First-principles data

[r²SCAN+rVV10] C9H12N4S2 (Fdd2): average Bader volume per C atom = 9.2 Å^3, average Bader volume per H atom = 6.0 Å^3, average Bader volume per N atom = 10.8 Å^3, average Bader volume per S atom = 31.3 Å^3
[r²SCAN] Zn5AgZr6 (Immm): average Bader volume per Zr atom = 16.9 Å^3, average Bader volume per Ag atom = 22.5 Å^3, average Bader volume per Zn atom = 20.0 Å^3